{"compound": "ZnLa2BaS5", "space_group": "I4/mcm, tetragonal", "system": "point defect Y_Ba, in the growth regime where the defect forms most readily", "method": "r2SCAN with HSE06 band edges", "formation energy with Fermi level in mid gap [eV]": 1.00}
{"compound": "Al2SrSe4", "space_group": "Cccm, orthorhombic", "system": "point defect Mg_Al, in the growth regime where the defect forms most readily", "method": "r2SCAN+rVV10 with HSE06 band edges", "formation energy with Fermi level in mid gap [eV]": -0.01}
{"compound": "Ba2MgBi2", "space_group": "Cmc21", "system": "interstitial Bi, in the growth that favours it most", "method": "r2SCAN+rVV10 with HSE06 band edges", "remark": "further charges may be stable", "formation energy with Fermi level in mid gap [eV]": 1.27}
{"compound": "PdRb2F6", "space_group": "Fm-3m, cubic", "system": "point defect H_i, in the growth regime where the defect forms most readily", "method": "r2SCAN with HSE06 band edges", "formation energy with Fermi level in mid gap [eV]": 0.80}